Simulation summary

We ran PET-OMat-S (machine-learned potential) on Ti3Fe2Ga (P4/mmm) and found that its unit-cell volume (Z = 1) is 83.52 Å³.